First-principles data

1. Br7In2Pu2 in Cmmm: HSE06 calculated gap of one spin 3.43 eV
2. Fe3O24P6W in R3: HSE06 calculated gap of one spin 4.05 eV
3. CrCu2F9Tl3 in C2/m: HSE06 calculated gap of one spin 4.09 eV
4. Cl6CrTl2 in Fm-3m: HSE06 calculated gap of one spin 4.67 eV
5. Ta12O29(AsO4) in C2: HSE06 calculated gap of one spin 4.24 eV
6. AgCoI4 in I-4: HSE06 calculated gap of one spin 2.83 eV
7. Co8O23Sr8 in I4mm: HSE06 calculated gap of one spin 0.96 eV
8. Rb3MgPa3S8 in R-3m: HSE06 calculated gap of one spin 3.45 eV
9. As3O14Sr5 in P6_3/m: HSE06 calculated gap of one spin 5.77 eV
10. CsNiO8Tc2 in P-1: HSE06 calculated gap of one spin 4.18 eV
11. Sr3GaIrO7 in Cm: HSE06 calculated gap of one spin 1.44 eV
12. Br8Cu3Np in R-3m: HSE06 calculated gap of one spin 3.06 eV